First-principles data

Task: estimate the DFT (r2SCAN) result for Ta7Ba8O24 (No. 156).
Answer: computed band gap including spin-orbit coupling 0.00 eV

Task: estimate the DFT (r2SCAN) result for Ti2FeRh (Fm-3m).
Answer: L* 80, redness (a*) -1, b* 7 and chroma in the CIE L*a*b* colour space 7

Task: estimate the DFT (r2SCAN) result for Ta2Li16ON8 (No. 148).
Answer: Ta 5d orbital occupancy per atom 3.0, DOS-weighted average of E − E_VBM over occupied Ta 5d states -2.30 eV, O 2p orbital occupancy per atom 5.5, DOS-weighted average of E − E_VBM over occupied O 2p states -2.30 eV, N 2p orbital occupancy per atom 4.6 and DOS-weighted average of E − E_VBM over occupied N 2p states -1.34 eV

Q: What does hybrid DFT (HSE06) give for K3RbLi2Bi2 (Pm)?
A: The density ρ is 3.415 g/cc, the mean nearest-neighbour distance is 3.213 Å, the lattice constant a is 6.885 Å, the unit cell dimension b is 6.437 Å, the c-axis lattice parameter is 7.120 Å and the conventional-cell β is 102.0 degrees.